DFT results

B3 aluminum antimonide / PW91 / me*: 0.31 mₑ [observed: electron mass 0.3 m_e (mean value)]